DFT results

orthorhombic Si2(CN2)N2 (space group Aea2, No. 41), N(Si) | r2SCAN with HSE06 band edges | zero-phonon line for hole capture in charge state -2: 3.11 eV | lattice relaxation energy for hole capture by the -2 charge state: 0.69 eV | average vibrational quantum for hole capture by a center of charge -2: 125 meV | classical activation energy for non-radiative capture of a hole by the defect with charge -2: 2.12 eV | luminescence band maximum for radiative capture of a hole by the defect with charge -2: 2.42 eV | emission FWHM at 300 K for hole capture in charge state -2: 0.70 eV
trigonal Ti3SSe2Te3 (space group P3m1, No. 156) | PET-OMat-S (machine-learned potential) (remark: doubtful: it includes the strain energy of another functional's geometry) | formation energy: -0.93 eV atom⁻¹
orthorhombic Ba3Pt2Ga2 (space group Immm, No. 71) | r²SCAN | volume-specific absorption cross-section σ_abs/V of a small sphere in H₂O (400–700 nm): 23 μm²/μm³ | volume-specific absorption cross-section σ_abs/V of a small sphere in H₂O (700–1350 nm): 7.0 μm²/μm³
Cmcm Sr3Sn2O7(100) on I4/m Ba2CaWO6(001) | r2SCAN+rVV10 | work of separation per unit area: 2.19 J/m2 | minimum atom–atom distance between film and substrate: 1.99 Å | interfacial dipole energy: -0.72 eV
tetragonal In2BP3 (space group I-4m2, No. 119), -2.4% biaxial strain in the (001) plane | GGA-PBEsol | softest optical mode frequency at q = 0 (negative if unstable): 46.07 cm⁻¹
Y2CuInS4 (space group Cmcm), holes | HSE06 + SOC | Seebeck coefficient S at T = 900 K and doping concentration 1e+18 cm⁻³: 607 μV/K | Seebeck coefficient S at T = 900 K and doping concentration 1e+19 cm⁻³: 411 μV/K | Seebeck coefficient S at T = 900 K and doping concentration 1e+20 cm⁻³: 227 μV/K | Seebeck coefficient S at T = 900 K and doping concentration 1e+21 cm⁻³: 107 μV/K
CdHg3Zn2S6 (space group P3m1) | Stillinger-Weber (force field) (remark: without LO-TO splitting) | maximum zone-center phonon frequency (no LO-TO splitting): 445 cm⁻¹
cubic ordered SrHf0.5Ti0.5O3 (space group Fm-3m, No. 225) | r²SCAN | average volume of strontium atoms by Bader partitioning: 16.4 Å3 | average volume of hafnium atoms by Bader partitioning: 9.5 Å3 | average volume of titanium atoms by Bader partitioning: 6.6 Å3 | average volume of oxygen atoms by Bader partitioning: 13.4 Å3